Calculated properties

HSE06 + SOC run on AgCuAl₂Se₄ (I4̄2m, #121), conduction-band electrons finished: Seebeck coefficient at 900 K (doping 1e+18 per cm³) = -414 μV/K, Seebeck coefficient at 900 K (doping 1e+19 per cm³) = -224 μV/K, Seebeck coefficient at 900 K (doping 1e+20 per cm³) = -82 μV/K
r²SCAN + SOC run on chalcopyrite NaPN₂ (I4̄2d, #122), valence-band holes finished: Seebeck coefficient at 900 K (doping 1e+18 per cm³) = 884 μV/K, Seebeck coefficient at 900 K (doping 1e+19 per cm³) = 686 μV/K, Seebeck coefficient at 900 K (doping 1e+20 per cm³) = 488 μV/K, Seebeck coefficient at 900 K (doping 1e+21 per cm³) = 289 μV/K
r²SCAN + SOC run on AgSnSbS₄ (Imma, #74), conduction-band electrons (remark: The undoped crystal's own electrons and holes change the coefficient by 10 μV/K or more up to 10¹⁹ per cm³ at 300 K, up to 10²⁰ at 600 K and up to 10²⁰ at 900 K, and the second set's often at heavier doping and lower temperature too. Those values hang on the gap, and on giving electrons and holes the same relaxation time. r2SCAN usually makes a gap too narrow. HSE06 gives these bands a gap of 0.43 eV) finished: Seebeck coefficient at 900 K (doping 1e+18 per cm³) = -65 μV/K, Seebeck coefficient at 900 K (doping 1e+19 per cm³) = -71 μV/K, Seebeck coefficient at 900 K (doping 1e+20 per cm³) = -106 μV/K
HSE06 + SOC run on La₂CuSbS₅ (Ima2, #46), valence-band holes finished: Seebeck coefficient at 900 K (doping 1e+18 per cm³) = 778 μV/K, Seebeck coefficient at 900 K (doping 1e+19 per cm³) = 580 μV/K, Seebeck coefficient at 900 K (doping 1e+20 per cm³) = 382 μV/K, Seebeck coefficient at 900 K (doping 1e+21 per cm³) = 187 μV/K
HSE06 + SOC run on N₂H₉InP₂O₈ (Fdd2, #43), conduction-band electrons finished: Seebeck coefficient at 900 K (doping 1e+18 per cm³) = -537 μV/K, Seebeck coefficient at 900 K (doping 1e+19 per cm³) = -340 μV/K, Seebeck coefficient at 900 K (doping 1e+20 per cm³) = -158 μV/K
HSE06 + SOC run on MoO3 (Pna21), holes finished: Seebeck coefficient at 900 K (doping 1e+18 per cm³) = 872 μV/K, Seebeck coefficient at 900 K (doping 1e+19 per cm³) = 674 μV/K, Seebeck coefficient at 900 K (doping 1e+20 per cm³) = 476 μV/K, Seebeck coefficient at 900 K (doping 1e+21 per cm³) = 277 μV/K
HSE06 + SOC run on Sr₅OS₄ (I4, #79), valence-band holes finished: Seebeck coefficient at 900 K (doping 1e+18 per cm³) = 745 μV/K, Seebeck coefficient at 900 K (doping 1e+19 per cm³) = 547 μV/K, Seebeck coefficient at 900 K (doping 1e+20 per cm³) = 352 μV/K, Seebeck coefficient at 900 K (doping 1e+21 per cm³) = 175 μV/K
HSE06 + SOC run on Pb₂OF₂ (P4₂/nmc, #137), valence-band holes finished: Seebeck coefficient at 900 K (doping 1e+18 per cm³) = 828 μV/K, Seebeck coefficient at 900 K (doping 1e+19 per cm³) = 630 μV/K, Seebeck coefficient at 900 K (doping 1e+20 per cm³) = 432 μV/K, Seebeck coefficient at 900 K (doping 1e+21 per cm³) = 234 μV/K